{"compound": "Mn2Ir", "space_group": "Cmcm", "method": "DFT-r2SCAN", "magnetisation μ₀M with spins free to rotate [T]": 0.00, "stabilisation of the most favourable collinear or non-collinear magnetic structure with respect to FM [meV per magnetic atom]": 343}